Formula, Space group, Case, Functional, Remark, Result
B20 PtAl, "P213, No. 198", hole carriers, r2SCAN + spin-orbit coupling, "The undoped crystal's own electrons and holes change the coefficient by 10 μV/K or more up to 10²¹ per cm³ at 300 K, up to 10²¹ at 600 K and up to 10²¹ at 900 K, and the second set's often at heavier doping and lower temperature too. Those values hang on the overlap, and on giving electrons and holes the same relaxation time. HSE06 gives these bands no gap", Seebeck coefficient at 300 K (doping 1e+18 per cm³) 20 μV/K; Seebeck coefficient at 300 K (doping 1e+19 per cm³) 20 μV/K; Seebeck coefficient at 300 K (doping 1e+20 per cm³) 21 μV/K; Seebeck coefficient at 300 K (doping 1e+21 per cm³) 26 μV/K
CsRbNaBi, P-3m1, -, r2SCAN+rVV10, -, field gradient Vzz (Bi) -4.68 ×10²¹ V/m²; field gradient's asymmetry (Bi) 0.00; quadrupole coupling size (Bi) 47.7 MHz; highest NQR line (Bi) 7.96 MHz
C49-TiSi2/ZnTe (001) Schottky contact, -, -, r2SCAN with HSE06 band edges, this method failed a lab check: a barrier's change between two contacts on one III–V crystal; this method failed a lab check: a barrier's change between two nitrides or other such compounds on Si or Ge, electron barrier 1.08 eV; hole barrier 0.88 eV
C2H5N3NaO4PS, P-1, -, r2SCAN+rVV10, -, elastic constant (C11) 37.7 GPa; elastic constant (C12) 21.6 GPa; elastic constant (C13) 16.3 GPa; elastic constant (C22) 38.5 GPa; elastic constant (C23) 21.6 GPa; elastic constant (C33) 42.6 GPa